Calculated properties

We ran r2SCAN+U on CrVO3 [R3c] and found that its unit cell volume (hexagonal axes, Z = 6) is 297.6 Å³. When Ra2AuAs [Fm-3m] is calculated with r2SCAN+rVV10, the unit cell volume (16 atoms) is 535.4 Å³ and the volume per atom is 33.46 Å³.